compound, space group, case, functional, remark, result
V6O13, Cm, -, r2SCAN, -, Curie temperature 209 K; mean field temperature 615 K; Curie Weiss temperature 396 K
tetragonal ZnFeHf₂, "P4/mmm, tetragonal", -, r2SCAN, -, resistivity times mean free path along worst axis 18.1 ×10⁻¹⁶ Ω m²; spin polarisation of current 29 %
PrHo3S6, P21/m, "S vacancy, site 2e at 0.48 0.25 0.11", DD-RSH-CAM, further charges may be stable; 4f levels left out, transition level above valence band (+2/+1) 1.93 eV; transition level below conduction band (+2/+1) 0.16 eV; transition level above valence band (+1/0) 2.05 eV; transition level below conduction band (+1/0) 0.04 eV
orthorhombic PtLaCaSi₃, "Fmmm, orthorhombic", -, r2SCAN, -, field gradient Vzz (Ca) -1.01 ×10²¹ V/m²; field gradient's asymmetry (Ca) 0.64; quadrupole coupling size (Ca) 0.999 MHz; highest NQR line (Ca) 0.205 MHz; field gradient Vzz (La) -2.17 ×10²¹ V/m²
MgZrZn2, Fm-3m, "(110) surface, 11.5 Å film", HSEsol, doubtful: it includes the strain energy of another functional's geometry, surface energy 1.4 J/m²
monoclinic HfY₂LaN₄, "P2/m, monoclinic", -, r2SCAN, -, absorption of a small sphere in water (400 to 700 nm) 7.1 μm²/μm³; absorption of a small sphere in water (700 to 1350 nm) 28 μm²/μm³
orthorhombic Zn₉Ni₂Y₃, "Immm, orthorhombic", -, r2SCAN, -, resistivity times mean free path along worst axis 23.1 ×10⁻¹⁶ Ω m²
monoclinic Mn₃Zn₂O₈, "C2/m, monoclinic", -, r2SCAN+U, -, vibrational free energy (50 K) 75 meV/atom; vibrational free energy (100 K) 74 meV/atom; vibrational free energy (200 K) 68 meV/atom; vibrational free energy (298 K) 55 meV/atom; vibrational free energy (600 K) -19 meV/atom; vibrational free energy (1000 K) -171 meV/atom